Computed values

Zr3Zn5 (space group Cmcm, no. 63) was studied in r2SCAN meta-GGA, where its cell volume per atom equals 17.4 A^3/atom.

Within r2SCAN meta-GGA, CaMg6La (space group P-6m2, no. 187) is found to have a cell volume per atom of 27.4 A^3/atom.

ordered In0.5Ga0.5S (space group R3m, no. 160) was studied in TASK, where its direction-averaged hole mass mh (harmonic mean) equals 0.649 m_e.

BaSr4Pt (space group C2/c, no. 15) was studied in r2SCAN meta-GGA, where its formation energy from the elements equals -0.38 eV atom⁻¹.